formula & symmetry & system & method & remark & result \\
\hline
ScYSb & P4/nmm, no. 129 & - & PET-MAD-S 1.6 (machine-learned potential) & - & atomic volume 26 Å^3/atom \\
WIn$_2$O$_4$ & P$\bar{3}$m1, no. 164 & - & r²SCAN+U & has imaginary modes & ε$_{inf}$ 4.98; optical refractive index 2.23; n$_{max}$ − n$_{min}$ 0.121; optical reflectivity at photon energies below E$_g$ 0.145; electronic part of the polarisability (α$_{el}$) 18.4 Å³ per formula unit; highest polar longitudinal optical phonon frequency 933 1/cm \\
Na5MoO5 & C2/m & - & r²SCAN+U & - & atomic volume 13 Å^3/atom \\
NiBi$_2$Sr$_2$Te$_2$O$_{12}$ & R$\bar{3}$, no. 148 & - & DFT-PBEsol & - & theoretical energy gap 0.9 eV \\
SnAg$_3$Ge$_3$SiP$_6$(30$\bar{1}$) surface & Cm, no. 8 & - & r²SCAN+rVV10 & may be polar & surface formation energy 1.1 J m⁻² \\
Y4CBi2 & I4/mmm & - & r²SCAN+rVV10 & - & ⟨V$_{Bader}$⟩(Y) 17.6 Å3; ⟨V$_{Bader}$⟩(C) 18.2 Å3; ⟨V$_{Bader}$⟩(Bi) 48.0 Å3 \\
Ba2AcSbO6 & C2/m & - & DFT (r2SCAN) & - & theoretical smallest direct gap including spin–orbit coupling (SOC) 4.73 eV \\
WGe2 & Pnma & at 600 K & DFT (r2SCAN) & metallic, and in good metals electrons carry most of the heat; by r2SCAN, their part is 20 W/(m K) at 300 K; the lattice part leaves out scattering by electrons, so may be too high & lattice thermal conductivity 8.4 W m-1 K-1; κ$_{lat}$ without phonon-isotope scattering 8.8 W m-1 K-1; κ$_{ph}$ with boundary scattering for 100 nm grains 6.2 W m-1 K-1; lattice thermal diffusivity (D$_{lat}$) 3.2 mm²/s; heat capacity at constant volume (C$_v$) 2.59 MJ/(m³ K); mode-heat-capacity-weighted average anharmonic linewidth as a percentage of frequency 0.65 \\